- 4H-SiC [P63mc], interstitial C next to interstitial N: HSE metastable donor level (+/0) above Ev 2.81 eV, metastable donor ionization energy (+/0) 0.33 eV, metastable acceptor ionization energy (0/−) 2.50 eV, metastable acceptor level (0/−) below Ec 0.64 eV
- F4̄3m NdPdBi(100) with an I4₁/amd molybdenum monoboride (001) overlayer: r2SCAN+rVV10 (remark: this method failed a lab check: work of separation) work of separation W_sep 2.05 J/m²
- Cs₂Ni(SO₄)₂·6H₂O [P2₁/c, monoclinic]: r2SCAN+U energy above hull (E_hull) 0.0 meV per atom, calculated density 2.90 g cm⁻³
- Sn₂AgPd₂ [P3̄m1, trigonal]: optB88-vdW density of states N(E) averaged over approximately EF ± 0.2 eV 0.293 states/eV per atom
- Ti₂Te [C2/m, monoclinic]: r2SCAN, from the optical spectrum plasma frequency ωp of the free electrons 1.54 eV
- AlGa₂Y₆ [P6̄2m, hexagonal]: r²SCAN saturation magnetization 0.16 T, spin polarization P at the Fermi energy 65 %
- WPr₃O₆Cl₃ [P6₃/m, hexagonal], absolute temperature 600 K: r²SCAN median group speed of heat-carrying modes in the direction of poorest heat conduction 1.8 km/s, τ_median of heat carriers along the axis of smallest κ 5.7 ps
- AlZn₄Cu₇ [P1̄, triclinic]: r²SCAN elastic stiffness C11 205 GPa, elastic stiffness C12 117 GPa, elastic stiffness C13 89.6 GPa, elastic stiffness C22 232 GPa, elastic stiffness C23 69.8 GPa, elastic stiffness C33 254 GPa
- Sr₂CuO₅C [I4̄2m, tetragonal]: r²SCAN effective mass of conduction electrons within the a–b plane 0.63 m0
- BiTl₃Cl₆ [P4₂/m, tetragonal]: r2SCAN+rVV10 avg. Bader vol. (Tl) 30.1 Å3, avg. Bader vol. (Bi) 19.7 Å3, avg. Bader vol. (Cl) 30.0 Å3
- C₆H₄Cl₂N₂Ni [Pnma, orthorhombic]: r2SCAN+rVV10 electron effective mass along the b axis 1.4 m0, a-axis electron effective mass 14 m0
- Cu₈Co [P3̄m1, trigonal], double counting: fixed, bands: pbesol, kelvin: 600: PBEsol+DMFT at 600 K with a fixed double counting smaller of the magnetic-ion shares of the valence and conduction band edge states in DMFT, taken as 0 when no gap exists or a wide band sets it 0.00 %
- Pt2NiAgCo8 [P2/m], -1% uniaxial strain along [010]: r²SCAN mean atomic volume 12.3 A^3/atom
- In₃Rh₂La₂ [C2/m, monoclinic]: N12 (remark: doubtful: it includes the strain energy of another functional's geometry) formation energy from the elements -0.68 eV/atom
- Y3Mg3ZnAl2 [P-62m]: r²SCAN zz component of the Zn electric-field-gradient tensor in its principal axis system -0.94 ×10²¹ V/m², (Vxx − Vyy)/Vzz at the Zn site 0.00, magnitude of the Zn quadrupole coupling constant 2.78 MHz, max. NQR freq. (Zn) 0.834 MHz, zz component of the Al electric-field-gradient tensor in its principal axis system -1.36 ×10²¹ V/m², (Vxx − Vyy)/Vzz at the Al site 0.00
- a-W₀.₆₃B₀.₃₇: r²SCAN (remark: a learned potential made the glass; this method failed its lab check) κe + κL at 600 K 9.76 W/m-K